TiPdPt4 (space group Cmmm) | DFT (r2SCAN) | absorption of a small sphere in water (400 to 700 nm): 8.9 μm²/μm³ | absorption of a small sphere in water (700 to 1350 nm): 3.5 μm²/μm³
calcium nickel niobium oxide (Ca$_{2}$NiNbO$_{6}$) (space group No. 11) | hybrid DFT (HSE06) | computed least direct gap: 0.66 eV
copper vanadium oxide (CuV$_{8}$O$_{20}$) (space group No. 38) | DFT (r2SCAN) | volume: 13 Å³/atom
Ag-Al compound Ag$_{5}$Al (space group No. 123), neutral v$_{\mathrm{Al}}$, supercell size: 24 atoms, chemical potential limit: Ag-rich | SG4 (remark: doubtful) | defect formation energy: 0.8 eV
hafnium platinum silicide (HfPtSi) (space group No. 62) | DFT (r2SCAN) | shear modulus: 110 GPa | Young's modulus: 281 GPa | Poisson ratio: 0.27 | density: 13.9 g/cm³ | hydrostatic bulk modulus: 205 GPa | universal anisotropy index: 0.12
gallium aluminum phosphide (GaAl$_{2}$P$_{3}$) (space group No. 9) | DFT (r2SCAN) | gap slope with pressure: -20.7 meV/GPa | computed gap slope with log volume: 1.85 eV | computed least direct gap slope with log volume: 1.56 eV | hydrostatic bulk modulus: 89.5 GPa
MgZn7Se8 (space group F-43m), electrons | r2SCAN + spin-orbit coupling | highest power factor over relaxation time (300 K): 1.5 ×10¹⁰ W/(m K² s) | highest power factor over relaxation time (600 K): 4.0 ×10¹⁰ W/(m K² s) | highest power factor over relaxation time (900 K): 7.2 ×10¹⁰ W/(m K² s)
monoclinic AgSeO2F (space group P2_1/m, monoclinic) | hybrid DFT (HSE06) | density: 4.674 g/cm³ | mean distance to the nearest neighbour: 1.847 Å | lattice constant a: 3.872 Å | lattice constant b: 5.704 Å | lattice constant c: 7.692 Å | β of the conventional cell: 95.97 °
Ti-Zn-Al compound Ti$_{2}$ZnAl (space group No. 123) | DFT (r2SCAN) | energy of formation: -0.4 eV/atom
mcconnellite (CuCrO$_{2}$) | r2SCAN+U | quadrupole coupling size (Cr): 5.36 MHz | highest NQR line (Cr): 2.72 MHz | field gradient Vzz (O): 2.71 ×10²¹ V/m² | field gradient's asymmetry (O): 0.07 | quadrupole coupling size (O): 1.67 MHz | highest NQR line (O): 0.502 MHz
La-Co-In compound La$_{4}$Co$_{2}$In$_{5}$ (space group No. 10) | DFT (r2SCAN) | resistivity times mean free path along worst axis: 30.0 ×10⁻¹⁶ Ω m² | spin polarisation of current: 19 %
NaSr$_{2}$SbO (space group No. 123) | r2SCAN+rVV10 | electron mass (in the ab plane): 0.33 m_e | electron mass (along c): 0.12 m_e
Bi4CoS7 (space group C2/m) | DFT (r2SCAN) | shear modulus: 21.1 GPa | Young's modulus: 53.5 GPa | Poisson ratio: 0.27 | density: 6.37 g/cm³ | hydrostatic bulk modulus: 37.6 GPa | universal anisotropy index: 1.1
lanthanum zinc germanide (LaZnGe) (space group No. 194) | DFT (r2SCAN) | nearest neighbours (Zn–Ge): 2.53 Å | nearest neighbours (La–Zn): 3.12 Å | nearest neighbours (La–Ge): 3.20 Å
Hf-Zr-Pd compound HfZrPd$_{2}$ (space group No. 38) | DFT (r2SCAN) | states at the Fermi level: 0.53 per eV per atom
potassium calcium chloride (KCaCl$_{3}$) (space group No. 63) | r2SCAN+rVV10 shifted to the HSE06 gap | refractive index at long wavelengths: 1.64 | electronic permittivity: 2.70 | refractive index at 589 nm: 1.66 | birefringence at long wavelengths: 0.008 | birefringence at 589 nm: 0.009 | Abbe number: 50; vs measured: KCaCl3 (chlorocalcite, Pnma): refractive index = 1.568 (at 589 nm, mean index, very low birefringence), size of the birefringence = 0.01 (at 589 nm)